DFT results

formula  symmetry  case  functional  remark  result
MnAlW2O8  Pc, monoclinic  -  r2SCAN+U  -  shear modulus G 84.3 GPa; Young modulus 220 GPa; lateral contraction ratio ν 0.30; density 7.47 g/cm^3; K 185 GPa; universal anisotropy index A^U 0.21
NbWMo6  P4/mmm  -  r²SCAN  -  C11 423 GPa; C12 218 GPa; C13 157 GPa; C33 480 GPa; C44 102 GPa; C66 162 GPa
ZrMn6Sn6  P6/mmm  -  r²SCAN  -  1D u_rms(Zr) at 298 K 0.090 Å; 1D u_rms(Mn) at 298 K 0.087 Å; 1D u_rms(Sn) at 298 K 0.085 Å
Ni4CuSe8  F-43m, cubic  (001) facet, t_film = 14.8 Å  r2SCAN+rVV10  -  near-Fermi-level density of states (DOS, window half-width ≈ 0.2 eV) 0.533 states/eV per atom
AgHg2AlTe4  I-42m, tetragonal  Al on the Hg site, at the defect's most favorable μ limit  r2SCAN+rVV10 with HSE06 band edges  -  defect formation energy of the +1 charge state for EF at the valence band edge -0.36 eV; defect formation energy of the 0 charge state for EF at the valence band edge 0.61 eV
Ga2UBr8  C2/m, monoclinic  -  r2SCAN+rVV10  -  convex hull distance ΔE_hull 44 meV per atom; cohesive energy (E_coh) 3.34 eV per atom; density 4.54 g/cm^3; spin-orbit-corrected formation energy per atom -1.157 eV per atom
RhBO3  R-3c, rhombohedral  T/K = 300  r²SCAN  -  Λ_median of heat-carrying phonons 150 nm; median speed of heat-carrying phonons 4.5 km s⁻¹; thermal-conductivity-weighted median phonon lifetime 30 ps
KTlOsCl6  C2, monoclinic  -  r2SCAN+rVV10 shifted to the HSE06 gap  -  calculated absorption threshold measured from the band-gap energy 0.01 eV; absorption threshold for vertical transitions at α = 10 μm⁻¹ 3.23 eV; coefficient of direct absorption for 589 nm light 3.0 per μm; theoretical maximum power conversion efficiency of a 0.5 μm thick solar cell from direct absorption 24.4 %
LaRhGa  P-62m, hexagonal  -  LDA+U+SOC  -  near-Fermi-level density of states (DOS, window half-width ≈ 0.2 eV) 0.819 states/eV per atom
ordered BaMg0.5Zn3.5  P-4m2, tetragonal  -  r²SCAN  -  imaginary part of the dielectric constant due to interband transitions at 0.5 eV 70; imaginary part of the dielectric constant due to interband transitions at 0.75 eV 39; imaginary part of the dielectric constant due to interband transitions at 1 eV 34; imaginary part of the dielectric constant due to interband transitions at 1.25 eV 22; imaginary part of the dielectric constant due to interband transitions at 1.5 eV 19; imaginary part of the dielectric constant due to interband transitions at 2 eV 13
LaNiPdP2  P4/nmm, tetragonal  -  r²SCAN  -  magnitude of the Ni quadrupole coupling constant 1.79 MHz; highest nuclear quadrupole resonance frequency of nickel 0.893 MHz
SrCoF6  R-3m, rhombohedral  -  PBEsol  doubtful  V/N 12.0 Å³/atom